Computed values

[r2SCAN+rVV10] SiO₂(001) [P4₁2₁2] on GeS(001): work of separation = 1.24 J/m2, minimum atom–atom distance between film and substrate = 1.86 Å, potential step due to the interface dipole = 2.21 eV
[r2SCAN+rVV10] Pb(111) on MnPd(110): work of separation = 1.85 J/m2, minimum atom–atom distance between film and substrate = 2.88 Å, contact potential difference Φ(Pb) − Φ(MnPd) = -0.587 eV
[r2SCAN+rVV10] Ti₂AlN(0001) on InAs(111)A (remark: this method failed a lab check: work of separation): work of separation = 3.44 J/m2
[r2SCAN+rVV10] Pm-3m NiAl(110) on P3121 GaAsO4(01-12) (remark: this method failed a lab check: work of separation): work of separation = 1.38 J/m2
[r2SCAN+rVV10] HoTl(110) on bcc W(110): work of separation = 3.37 J/m2, minimum atom–atom distance between film and substrate = 2.90 Å, contact potential difference Φ(HoTl) − Φ(W) = -1.08 eV
[r2SCAN+rVV10] bcc W(110) on HfSi(110): work of separation = 4.08 J/m2, minimum atom–atom distance between film and substrate = 2.46 Å, contact potential difference Φ(W) − Φ(HfSi) = 0.98 eV
[r2SCAN+rVV10] Fm-3m Co(100) on Pm-3m HfRu(100): work of separation = 4.13 J/m2, minimum atom–atom distance between film and substrate = 2.42 Å, contact potential difference Φ(Co) − Φ(HfRu) = -0.05 eV
[r2SCAN+rVV10] Rh(001) bonded to Ga₂O₃(011̄2) (corundum type) (remark: this method failed a lab check: a work of adhesion's change between two substrates): work of separation = 2.18 J/m2, adhesion work (no more than twice the surface energy of the metal) = 2.18 J/m2, contact angle θ = 107 deg
[r2SCAN+rVV10] V₃S(110) on Ba₂ZrO₄(001) (remark: this method failed a lab check: work of separation): work of separation = 1.37 J/m2
[r2SCAN+rVV10] P63/mmc InGaO3(0001) on R3m MoS2(0001): work of separation = 0.29 J/m2, minimum atom–atom distance between film and substrate = 3.11 Å, potential step due to the interface dipole = 0.59 eV
[r2SCAN+rVV10] P6/mmm AlB2(0001) on C2 BaTi2O5(001) (remark: this method failed a lab check: work of separation): work of separation = 0.39 J/m2
[r2SCAN+rVV10] Pd(001) bonded to ζ-Fe2N-type Mo₂C(101): work of separation = 4.05 J/m2, adhesion work (no more than twice the surface energy of the metal) = 4.05 J/m2, equilibrium interfacial distance d0 = 1.75 Å
[r2SCAN+rVV10] P63mc AlN(10-10) on C2/m As2Te3(100): work of separation = 0.373 J/m2, minimum atom–atom distance between film and substrate = 2.68 Å, potential step due to the interface dipole = 0.372 eV
[r2SCAN+rVV10] PdSi(111) on BAsO₄(100) (remark: this method failed a lab check: work of separation): work of separation = 1.33 J/m2
[r2SCAN+rVV10] MoSe₂(0001) on InAs(111)A: work of separation = 0.36 J/m2, minimum atom–atom distance between film and substrate = 3.27 Å, potential step due to the interface dipole = -0.02 eV
[r2SCAN+rVV10] YPt₂(111) on PtSn₂(111): work of separation = 2.24 J/m2, minimum atom–atom distance between film and substrate = 2.60 Å, contact potential difference Φ(YPt₂) − Φ(PtSn₂) = -0.58 eV
[r2SCAN+rVV10] TmMg(110) on CdF₂(110) (remark: this method failed a lab check: work of separation): work of separation = 3.62 J/m2
[r2SCAN+rVV10] P6/mmm SrPd5(11-21) on P63mc AlN(10-10) (remark: this method failed a lab check: work of separation): work of separation = 2.36 J/m2
[r2SCAN+rVV10] InBi(001) on GeAsSe(001) (remark: this method failed a lab check: work of separation): work of separation = 0.29 J/m2
[r2SCAN+rVV10] AlGaAs₂(100) [zincblende (110)] on BaGeF₆(112̄0): work of separation = 0.23 J/m2, minimum atom–atom distance between film and substrate = 1.90 Å, potential step due to the interface dipole = 0.95 eV
[r2SCAN+rVV10] Fm-3m Au(110) on R-3m KLaO2(0001), fit 4 (remark: this method failed a lab check: work of separation): work of separation = 0.446 J/m2
[r2SCAN+rVV10] Sc₂Se₃(111) on CaCN₂(011̄2), fit 2: work of separation = 0.524 J/m2, minimum atom–atom distance between film and substrate = 2.13 Å, potential step due to the interface dipole = 1.01 eV
[r2SCAN+rVV10] InN(112̄0) on AlAs(110): work of separation = 1.52 J/m2, minimum atom–atom distance between film and substrate = 1.85 Å, potential step due to the interface dipole = -0.732 eV
[r2SCAN+rVV10] HfN(100) on HfC(100): work of separation = 4.56 J/m2, minimum atom–atom distance between film and substrate = 2.22 Å, contact potential difference Φ(HfN) − Φ(HfC) = -1.90 eV
[r2SCAN+rVV10] LaBi(100) on Li₃Sb(100) (remark: this method failed a lab check: work of separation): work of separation = 1.16 J/m2
[r2SCAN+rVV10] c-BN(110) on InAs(110): work of separation = 0.39 J/m2, minimum atom–atom distance between film and substrate = 2.29 Å, potential step due to the interface dipole = 0.86 eV
[r2SCAN+rVV10] CaMg₂N₂(101̄1) on CaGe₂O₅(100): work of separation = 2.08 J/m2, minimum atom–atom distance between film and substrate = 1.79 Å, potential step due to the interface dipole = -2.40 eV
[r2SCAN+rVV10] PbZrO₃(011) on BaGeO₃(001): work of separation = 1.07 J/m2, minimum atom–atom distance between film and substrate = 2.01 Å, potential step due to the interface dipole = 0.91 eV
[r2SCAN+rVV10] Ca₂Ge(001) on ZnSe(111)A: work of separation = 1.20 J/m2, minimum atom–atom distance between film and substrate = 2.43 Å, potential step due to the interface dipole = -1.03 eV
[r2SCAN+rVV10] InAs(100) on LaOF(100): work of separation = 0.92 J/m2, minimum atom–atom distance between film and substrate = 2.15 Å, potential step due to the interface dipole = 2.07 eV
[r2SCAN+rVV10] Zr(101̄1) on NbP(101): work of separation = 5.14 J/m2, minimum atom–atom distance between film and substrate = 2.63 Å, contact potential difference Φ(Zr) − Φ(NbP) = -1.77 eV
[r2SCAN+rVV10] Fe(110) bonded to orthorhombic perovskite-type LaScO₃(100) (remark: this method failed a lab check: a work of adhesion's change between two substrates): work of separation = 1.80 J/m2, adhesion work (no more than twice the surface energy of the metal) = 1.80 J/m2, contact angle θ = 111 deg